PBEsol gives Al2In3P5 (No. 119) a unit cell volume of 465.6 Å³ and a number of formula units Z of 2. SevenNet-0 (machine-learned potential) predicts that TaNbO5 (I4mm) has a unit cell volume of 272.7 Å³ and a number of atoms in the cell of 14. PET-OMAD-S (machine-learned potential) predicts that fcc barium metal has a cell volume (4 atoms) of 234.5 Å³. HSE06 predicts that LiRbTe (No. 129) has a unit cell volume of 194.6 Å³, a number of atoms in the cell of 6 and a volume per atom of 32.43 Å³. rev-vdW-DF2 gives TaZrHfSe6 (No. 156) a cell volume V (9 atoms) of 214.2 Å³. r²SCAN gives Ag2Al2SSe3 (C2) a unit cell volume of 378.8 Å³, a number of formula units Z of 2 and a volume per atom of 23.67 Å³. r²SCAN predicts that ZrPt2Ag (P4/mmm) has a unit cell volume (4 atoms) of 68.91 Å³. r²SCAN gives OsCo5Ga6 (Immm) a volume of the conventional unit cell of 287.2 Å³ and a number of atoms in the cell of 24. PBEsol predicts that Be4CdS3Te2 (No. 44) has a volume of the unit cell (20 atoms) of 381.2 Å³ and a volume per atom of 19.06 Å³. SevenNet-0 (machine-learned potential) predicts that InGa4PSb4 (Cm) has a unit cell volume of 583.7 Å³ and a number of formula units Z of 2. SevenNet-l3i5 (machine-learned potential) gives Ga2SrGe2O8 (No. 147) a volume of the conventional unit cell of 204.8 Å³ and a number of atoms in the cell of 13. GAM predicts that NiPt2YB (No. 123) has a cell volume V of 75.22 Å³, a number of atoms in the cell of 5 and a volume per atom of 15.04 Å³. r²SCAN+rVV10 gives MgK4Te3 (No. 4) a unit cell volume (16 atoms) of 621.6 Å³. SevenNet-0 (machine-learned potential) predicts that Cs2IrCl2Br4 (I4/mmm) has a unit cell volume (18 atoms) of 644.4 Å³ and a volume per atom of 35.80 Å³. r²SCAN gives BeZn3S4 (No. 186) a unit-cell volume (Z = 2) of 291.0 Å³ and a volume per atom of 18.19 Å³. r²SCAN predicts that pyrite-type MnTe2 (Pa-3) has a unit cell volume of 335.9 Å³ and a number of atoms in the cell of 12.